First-principles data

r2SCAN run on a-Al3W (remark: a learned potential made the glass; some cells are partly ordered) finished: Kubo-Greenwood resistivity at 300 K = 286 μΩ cm